Simulation summary

Ac2Te3Cl (space group P21/c, #14) by r²SCAN+D4 => conventional cell volume (Z = 4) 785.5 Å³
Mn3PtNi8 (space group P4/mmm) by DFT-PBE => conventional cell volume 141.9 Å³, number of formula units Z 1
FeCo4Ni8 (space group C2/m) by EAM (force field) => conventional cell volume (26 atoms) 286.6 Å³, volume per atom 11.02 Å³
Co2ZnSi (space group Cmmm, #65) by DFT (r2SCAN) => conventional cell volume (8 atoms) 86.48 Å³
Ca3MgPt8 (space group R3m, #160) by DFT (r2SCAN) => conventional cell volume (hexagonal axes, Z = 3) 657.4 Å³
Na2PtS2 (space group Immm, #71) by OFR2 => conventional cell volume 194.5 Å³, number of formula units Z 2
BaCu2Mn2S4 (space group P2/m) by DFT (r2SCAN) => conventional cell volume (Z = 1) 197.8 Å³, volume per atom 21.98 Å³
Pt2GeSi (space group Pmn21, #31) by DFT-PBEsol => conventional cell volume 124.5 Å³, number of atoms in the cell 8